- Ba2InAlSe5 (Cmc21), at 300 K: r2SCAN+rVV10 cubic anharmonic force as a percentage of the harmonic force at classical thermal displacements 20, % of heat-carrying phonon scattering from 4ph processes 13, percent of lattice heat conduction due to interband phonon tunneling 19